DFT results

1. thorium dioxide (ThO2) (Fm-3m): HSE formation energy from the elements -4.03 eV/atom; vs observed: formation enthalpy -291.6 kcal/mol (298 K)
2. W7Ta (Pm-3): r²SCAN formation energy from the elements 0.12 eV/atom
3. Hf3W5Si2H10 (P4mm): r²SCAN formation energy from the elements -0.19 eV/atom
4. BeCoSiO4 (I-4): r²SCAN+U formation energy from the elements -2.55 eV/atom
5. SrNbN2 (R-3m), spin-restricted: GGA-PBE formation energy from the elements -0.94 eV/atom
6. K4HCl3 (Pm-3m): GGA-PBEsol formation energy from the elements -1.54 eV/atom
7. Li3SrCo2P3 (P4mm): r²SCAN formation energy from the elements -0.73 eV/atom
8. defect chalcopyrite zinc gallium selenide: rev-vdW-DF2 formation energy from the elements -0.62 eV/atom
9. Ca3Co4Si4 (I-43m): r²SCAN formation energy from the elements -0.51 eV/atom
10. Ba8Fe3N8 (C2/m): r²SCAN formation energy from the elements -0.69 eV/atom
11. Bi2AlS4Br (C2/m): HSE06+D3 formation energy from the elements -0.75 eV/atom
12. silver bismuth sulfide (AgBiS2) (R-3m): r²SCAN+rVV10 formation energy from the elements -0.33 eV/atom; vs observed: AgBiS2 (phase not stated): formation enthalpy -118.6 kJ/mol (298 K, EMF)
13. LiVO2F2 (P21/c): r²SCAN+U formation energy from the elements -2.73 eV/atom
14. BiThTe (P4/nmm): r²SCAN+rVV10 formation energy from the elements -1.09 eV/atom
15. aluminum phosphate (AlPO4) (Cmcm): PBE0 formation energy from the elements -2.70 eV/atom; vs observed: AlPO4 (berlinite, P3121): formation enthalpy -1733.9 kJ/mol (single crystal, 298 K)
16. Ti2O3(SO4) (Fdd2): r²SCAN formation energy from the elements -2.49 eV/atom
17. PbCuScS3 (Cmcm): r²SCAN formation energy from the elements -1.22 eV/atom
18. KTaO2Cl2 (P4/mmm): r²SCAN formation energy from the elements -2.48 eV/atom
19. ScVH4 (P4/mmm): r²SCAN formation energy from the elements -0.50 eV/atom
20. ZrRuN (P4/nmm): GGA-PBEsol formation energy from the elements 0.00 eV/atom
21. Ca3GeAs (Pm-3m): GGA-PBE formation energy from the elements -0.52 eV/atom
22. Re11Pd2Al7 (P4/mmm): GGA-PBE formation energy from the elements -0.33 eV/atom
23. K4H3I (Pm-3m): AM05 formation energy from the elements -0.51 eV/atom
24. Tl2SiP2 (Ibam): r²SCAN+rVV10 formation energy from the elements -0.02 eV/atom